Computed values

[rVV10] ScAlCl₆ (space group C2): unit-cell volume = 387.0 Å³, number of atoms in the cell = 16, volume per atom = 24.19 Å³
[CHGNet 0.3.0 (machine-learned potential)] Mg4HgPbSe4Te2 (space group Cm): unit cell volume = 748.3 Å³, number of formula units Z = 2, volume per atom = 31.18 Å³
[DFT (r2SCAN)] Zr₂Au₃ (space group I4/mmm): unit cell volume = 193.0 Å³, number of formula units Z = 2, volume per atom = 19.30 Å³
[DFT (PBEsol)] PuZn2 (space group Fd-3m): cell volume (Z = 8) = 427.0 Å³
[DFT (PBEsol)] Mn₃AlC (space group Pm-3m): unit cell volume = 53.05 Å³, number of atoms in the cell = 5
[DFT (r2SCAN)] TiMnFe₄Si₂ (space group P4/mmm): unit cell volume (Z = 1) = 87.84 Å³
[PBE+U] KNa3Mn4F12 (space group Pm): unit-cell volume = 277.0 Å³, number of atoms in the cell = 20
[DFT (r2SCAN)] Nb6ZnC3Sb2 (space group Cmcm): volume of the conventional unit cell = 739.7 Å³, number of formula units Z = 4
[rVV10] FeN₃O₃Br (space group P6₃mc): volume of the conventional unit cell = 277.5 Å³, number of formula units Z = 2
[MACE-MPA-0+D3(BJ) (machine-learned potential)] YAP (yttrium orthoaluminate): unit-cell volume = 205.2 Å³, number of atoms in the cell = 20
[DFT (r2SCAN)] Al₅N₂As₃ (space group I-4m2): cell volume V (20 atoms) = 335.5 Å³
[OFR2] Ca₃Ti₂O₇ (space group I4/mmm): unit cell volume = 285.3 Å³, number of atoms in the cell = 24